Simulation summary

cesium telluride Cs2Te5 in Cmcm
functional: r2SCAN+rVV10
cell volume V (28 atoms): 1168 Å³

MgLa2SiO6 in R-3
functional: PBEsol
cell volume V (hexagonal axes): 328.2 Å³
number of formula units Z: 3

zirconium nickel arsenide ZrNi2As2 in I4/mmm
functional: HSE06
cell volume V: 146.7 Å³
number of atoms in the cell: 10

potassium iridium selenide KIrSe2 in R-3m
functional: PBEsol
cell volume V (hexagonal axes): 267.6 Å³
number of formula units Z: 3

YBiIn2O6 in I4/mmm
functional: r2SCAN+rVV10
cell volume V (20 atoms): 255.6 Å³

titanium indium hydride Ti3InH3 in Pm-3n
functional: r²SCAN
cell volume V (Z = 2): 156.7 Å³

WMoS2Se2 in P2/m
functional: PET-MAD-S 1.6+D3(BJ) (machine-learned potential)
cell volume V: 231.6 Å³
number of formula units Z: 2

rutile chromium dioxide
functional: SevenNet-l3i5 (machine-learned potential)
remark: not the ground state
cell volume V: 60.08 Å³
number of atoms in the cell: 6

MoCu4 in I4/mmm
functional: r²SCAN
cell volume V: 123.1 Å³
number of atoms in the cell: 10

calcium thorium sulfide Ca2ThS3 in P-3m1
functional: PBEsol
cell volume V (Z = 1): 133.2 Å³

indium aluminum gallium phosphide In3AlGa2P6 in P31m
functional: PET-OMat-S (machine-learned potential)
cell volume V: 283.2 Å³
number of atoms in the cell: 12

silver palladium zinc silicide AgPdZnSi2 in C2
functional: r²SCAN
cell volume V (10 atoms): 168.4 Å³
volume per atom: 16.84 Å³

Mg3Se2S in Cmc21
functional: MACE-MPA-0 (machine-learned potential)
cell volume V (24 atoms): 620.9 Å³
volume per atom: 25.87 Å³

10H-ZnS in P63mc
functional: r2SCAN+D3(BJ)-ATM
cell volume V: 387.1 Å³
number of atoms in the cell: 20

Mn-Ru-Co compound MnRu3Co2 in Amm2
functional: PBEsol
cell volume V: 141.5 Å³
number of atoms in the cell: 12
volume per atom: 11.79 Å³

zirconium silicate in I-4m2
functional: PBEsol
cell volume V (12 atoms): 136.6 Å³